Computed values

DFT-r2SCAN predicts that Ga2Sr2BaSi2 (No. 71) has a daylight transmittance of a 10 nm film of 30 %, a spectral extent of optical hyperbolicity of 0.35 eV and an average interband contribution to Im(ε) in the 800–2500 nm range of 7.8.
DFT-r2SCAN gives YBa3Sb2O9 (No. 164) a daylight transmittance of a 10 nm film of 88 %, a spectral extent of optical hyperbolicity of 0.85 eV and an average interband contribution to Im(ε) in the 800–2500 nm range of 0.00.
r2SCAN+rVV10 gives Mo3KS3 (No. 176) a daylight transmittance of a 10 nm film of 45 %, a spectral extent of optical hyperbolicity of 0.50 eV and an average interband contribution to Im(ε) in the 800–2500 nm range of 0.27.
DFT-r2SCAN gives Y4Se3S (Cmmm) a daylight transmittance of a 10 nm film of 63 %, a spectral extent of optical hyperbolicity of 0.00 eV and an average interband contribution to Im(ε) in the 800–2500 nm range of 27.
DFT-r2SCAN predicts that Ag2Tl2F7 (No. 65) has a daylight transmittance of a 10 nm film of 83 %, a spectral extent of optical hyperbolicity of 0.79 eV and an average interband contribution to Im(ε) in the 800–2500 nm range of 0.34.